Computed values

Ag1 Au2 Ca1 (Cmcm)
functional: r2SCAN
unscreened Drude plasma energy: 5.70 eV
smallest eigenvalue of the unscreened plasma frequency tensor: 5.39 eV
position of the lowest plasmon resonance: 11.05 eV
localized surface plasmon resonance quality factor −ε_1/ε_2 at 633 nm: 1.4
solar absorptivity of the opaque material: 26 %
T_vis of a 10 nm film: 38 %

Ba3Pd4Ge4 (Immm)
functional: r2SCAN
ε′(633 nm): -5.1
ε_2 at 633 nm: 9.3

La2ScAl (P21/m)
functional: r2SCAN
interband ε_2 at 0.5 eV: 75
interband ε_2 at 0.75 eV: 51
interband ε_2 at 1 eV: 41
interband ε_2 at 1.25 eV: 34
interband ε_2 at 1.5 eV: 30
interband ε_2 at 2 eV: 22

Ba2 Fe1 In1 O6 (Fm-3m)
functional: r2SCAN
remark: not the ground state
minimum optical phonon frequency ω_min at the Γ point (imaginary modes negative): 127.0 1/cm

Pt1 Ti6 Zn1 (Pm-3)
functional: r2SCAN
g(E_F): 1.04 per eV per atom

In1 K3 O3 (P-1)
functional: r²SCAN shifted to the HSE06 gap
refractive index at 589 nm in a direction 51° from the a axis: 1.69
refractive index at 589 nm in a direction 39° from the a axis: 1.76
refractive index for 589 nm light polarised at an angle of 21° to the b-axis: 1.79

PdP2 (C2/c), Pd vacancy
functional: r²SCAN with HSE06 band edges
remark: further charges may be stable
trap level E_t − E_v (-1/0): 0.15 eV
trap depth E_c − E_t (-1/0): 0.85 eV
trap level E_t − E_v (-2/-1): 0.47 eV
trap depth E_c − E_t (-2/-1): 0.53 eV

Cu1 V2 (P2_1/m)
functional: r2SCAN
magnetic moment: 0.00 μ_B/atom

Ge2 Pd1 Sc2 (P4/mbm)
functional: r2SCAN
g(E_F): 0.59 per eV per atom

Al4 Ge1 O8 (C2/m), nitrogen at the oxygen position, Wyckoff position 4i (0.44, 0, 0.08), at the chemical potential limit that most favours the defect
functional: r²SCAN with HSE06 band edges
remark: further charges may be stable
defect formation energy of the 0 charge state for E_F at the valence band edge: 2.84 eV
defect formation energy of the -1 charge state for E_F at the valence band edge: 5.75 eV

CdZn2S3 (Cc)
functional: r2SCAN
Kurtz–Perry effective second-harmonic generation coefficient d_KP: 10.1 pm/V
d_max for E(2ω) ∥ E(ω): 13.9 pm/V
Miller coefficient: 0.111 pm/V

Ca1 Hf1 O5 Si1 (C2/c), free holes
functional: HSE06+SOC
peak τ-scaled power factor σS²/τ at room temperature: 29 ×10¹⁰ W/(m K² s)
peak τ-scaled power factor σS²/τ at 600 K: 35 ×10¹⁰ W/(m K² s)
peak τ-scaled power factor σS²/τ at 900 K: 38 ×10¹⁰ W/(m K² s)

As15 Cr1 Zr16 (Im-3m)
functional: r2SCAN
wavenumber of the lowest optical phonon at the Γ point: 58 1/cm
highest zone-centre vibrational wavenumber excluding the longitudinal-optical (LO) shift: 285 1/cm

As1 Bi3 Te6 (R3m)
functional: rev-vdW-DF2
formation energy per atom: -0.16 eV/atom

Cr3 Ga1 Se8 V1 (R3m)
functional: r2SCAN
average Bader charge of Ga: 1.07 e
average Bader charge of Cr: 1.25 e
average Bader charge of V: 1.41 e
average Bader charge of Se: -0.78 e

Ba3 F10 Hf1 (Cmcm), fluorine interstitial
functional: r²SCAN with HSE06 band edges
trap level E_t − E_v (0/+1): 1.02 eV
trap depth E_c − E_t (0/+1): 7.93 eV
trap level E_t − E_v (-1/0): 1.65 eV
trap depth E_c − E_t (-1/0): 7.31 eV

Ba1 K1 O4 P1 (Pnma), T = 300 K
functional: r2SCAN
lattice thermal conductivity along the a axis within a single 100 nm grain: 1.1 W/mK
single-grain lattice thermal conductivity κ_l (b axis, 100 nm grain): 1.1 W/mK
lattice thermal conductivity along the c axis within a single 100 nm grain: 0.93 W/mK

Au1 S1 Sb1 (Pca2_1)
functional: phonons at Γ and the response to a field (r²SCAN+D4)
AMSET input static dielectric constant ε_0: 17.1
effective polar-mode energy E_po: 21 meV

Mg5 Sc2 Y1 (I4/mmm)
functional: r2SCAN
G-modulus: 30.1 GPa
modulus of elasticity: 74.2 GPa
Poisson ratio: 0.23
calculated density: 2.60 g/cm3
bulk modulus: 46.2 GPa
A_U: 2.3

As1 Ir1 S1 (Pca2_1)
functional: r2SCAN
frequency of the strongest Raman-active phonon: 174 1/cm
area percentage of the strongest Raman peak: 25
absolute Raman efficiency of the dominant peak: 740 ×10⁻⁹ per cm per sr
total Raman efficiency S_tot: 3000 ×10⁻⁹ per cm per sr
average high-frequency dielectric constant ε_∞: 13.68

H7 K1 Mg2 Na2 (I4/mmm)
functional: HSE06
calculated minimum direct band gap: 4.87 eV
calculated band gap including spin-orbit coupling: 4.38 eV

Er1 H3 O3 (P6_3/m)
functional: r2SCAN
magnitude of the H quadrupole coupling constant: 0.311 MHz
highest-frequency H NQR line: 0.234 MHz

Co1 O6 Sn1 Sr2 (P4/mmm)
functional: HSE06
calculated band gap: 0.00 eV

Br1 O1 Th1 (R-3m)
functional: r²SCAN+rVV10
E_above_hull: 6 meV per atom
cohesion energy: 6.52 eV/atom
calculated density: 7.67 g/cm3
SOC-corrected formation energy: -2.952 eV/atom

elpasolite Rb2KCrF6
functional: r²SCAN+U
ratio of bulk modulus to shear modulus: 2.25
longitudinal sound velocity v_L: 4.33 km/s
shear-wave speed c_s: 2.29 km/s
average sound velocity: 2.56 km/s
Debye temperature: 296 K
κ_ph,min: 0.75 W/mK

Ge1 Mg2 S4 (Pnma), lithium at the magnesium position, 4c site at fractional coordinates (0.23, 0.25, 0.5), growth optimized for forming this defect
functional: r²SCAN with HSE06 band edges
remark: further charges may be stable
defect formation enthalpy with the Fermi energy at midgap: 0.15 eV

Ag on GaP(001)
functional: r2SCAN
areal energy density of the interface: 1.05 J/m^2

I2 La2 Pd1 (R-3m)
functional: r²SCAN+rVV10
V/N: 35.4 Å³ per atom

Fe1 Mn1 O8 P2 (Pmn2_1)
functional: r²SCAN+U
T_N: 58 K
magnetic transition temperature (MFA): 140 K
T_CW: -150 K
magnon energy bandwidth: 19 meV
maximum magnon velocity v_max: 4.9 km/s
slowest magnon speed: 2.2 km/s

beta-TaON (P2_1/c), Ta 4f core electrons, reference: tantalum, in space group 229
functional: r2SCAN
binding energy relative to the valence band maximum: 23.69 eV
BE shift: 2.09 eV
initial-state BE shift: 0.84 eV
final-state contribution to the core-level shift: 1.25 eV

H5 Sc1 Sr1 (C2/c)
functional: r2SCAN
E_above_hull: 26 meV per atom
cohesion energy: 3.10 eV/atom
calculated density: 2.91 g/cm3

La2AgAl7 (P4mm)
functional: PBEsol
bulk modulus B_0: 79 GPa